| crystal | space group | system | theory | remark | result |
|---|---|---|---|---|---|
| Bi2DyIO4 | P4/mmm, #123 | F atom occupying an O lattice site | r2SCAN with HSE06 band edges | 4f levels left out | E(+/0) - E_VBM 2.17 eV; donor ionization energy (+/0) 0.00 eV |
| BrGaPo | P21/c, #14 | H interstitial | DD-RSH-CAM | - | E(+/−) - E_VBM 1.46 eV; E_CBM - E(+/−) 1.18 eV |
| BiCu2LaO2Se2 | P4mm, #99 | Sn atom occupying a Bi lattice site | HSE | - | acceptor ionization energy (0/−) 0.01 eV; E_CBM - E(0/−) 1.00 eV |
| hafnium dioxide (HfO2) | Pca21, #29 | Pd interstitial | HSE | further charges may be stable | E(0/2−) - E_VBM 4.88 eV; E_CBM - E(0/2−) 1.21 eV; E(2−/3−) - E_VBM 5.33 eV; E_CBM - E(2−/3−) 0.75 eV; E(3−/4−) - E_VBM 5.80 eV; E_CBM - E(3−/4−) 0.29 eV |
| weberite calcium pyroantimonate | - | W atom occupying a Sb lattice site, 4b position, fractional coordinates 0, 0, 0.5 | HSE | further charges may be stable | E(+/0) - E_VBM 3.10 eV; donor ionization energy (+/0) 0.68 eV |
| tungsten dioxydichloride (WO2Cl2) | Pmc21, #26 | native Cl interstitial | HSE | - | E(+/0) - E_VBM 2.24 eV; donor ionization energy (+/0) 0.96 eV; acceptor ionization energy (0/−) 3.10 eV; E_CBM - E(0/−) 0.09 eV |
| h-BN | P63/mmc | interstitial Ti | HSE | - | E(2+/+) - E_VBM 1.58 eV; E_CBM - E(2+/+) 3.94 eV; E(+/0) - E_VBM 3.95 eV; donor ionization energy (+/0) 1.56 eV; acceptor ionization energy (0/−) 4.81 eV; E_CBM - E(0/−) 0.71 eV |
| Hf3N2O3 | Cm, #8 | native N interstitial | r2SCAN with HSE06 band edges | further charges may be stable | E(5+/3+) - E_VBM 0.85 eV; E_CBM - E(5+/3+) 3.69 eV; E(3+/+) - E_VBM 1.16 eV; E_CBM - E(3+/+) 3.39 eV; E(+/0) - E_VBM 1.49 eV; donor ionization energy (+/0) 3.06 eV |
| AlP3Sr3 | Cmce, #64 | Al on the P site, 8f (0, 0.21, 0.4) | r2SCAN+rVV10 with HSE06 band edges | - | E(4+/3+) - E_VBM 0.09 eV; E_CBM - E(4+/3+) 1.71 eV; E(+/0) - E_VBM 0.76 eV; donor ionization energy (+/0) 1.04 eV; acceptor ionization energy (0/−) 1.23 eV; E_CBM - E(0/−) 0.56 eV |
| HgSe3Zn2 | Cc, #9 | missing Zn atom, Wyckoff position 4a (0.0, 0.25, 0.51) | HSE | - | E(2+/0) - E_VBM 0.27 eV; E_CBM - E(2+/0) 1.17 eV; E(0/2−) - E_VBM 0.52 eV; E_CBM - E(0/2−) 0.92 eV |
| tetragonal scheelite bismuth orthovanadate | - | missing O atom | r2SCAN with HSE06 band edges | further charges may be stable | E(2+/+) - E_VBM 2.50 eV; E_CBM - E(2+/+) 0.79 eV |
| monoclinic barium magnesium disilicate | - | missing Ba atom | r2SCAN with HSE06 band edges | further charges may be stable | E(−/2−) - E_VBM 2.22 eV; E_CBM - E(−/2−) 4.03 eV |
| Cd2SeTe2Zn | Cmc21, #36 | F atom occupying a Se lattice site | r2SCAN+rVV10 with HSE06 band edges | - | E(+/−) - E_VBM 1.20 eV; E_CBM - E(+/−) 0.55 eV |
| scandium sesquisulfide (Sc2S3) | Fddd, #70 | missing Sc atom, Wyckoff position 16g (0.12, 0.12, 0.38) | r2SCAN with HSE06 band edges | - | E(+/−) - E_VBM 0.78 eV; E_CBM - E(+/−) 1.21 eV; E(−/3−) - E_VBM 0.95 eV; E_CBM - E(−/3−) 1.04 eV |
| zirconium oxide (ZrO2) | Pca21, #29 | Sb atom occupying a Zr lattice site | r2SCAN with HSE06 band edges | - | E(+/−) - E_VBM 3.20 eV; E_CBM - E(+/−) 2.29 eV |
| indium antimonate (InSbO4) | P21/c, #14 | Mg atom occupying an In lattice site | r2SCAN with HSE06 band edges | further charges may be stable | acceptor ionization energy (0/−) 0.97 eV; E_CBM - E(0/−) 1.76 eV |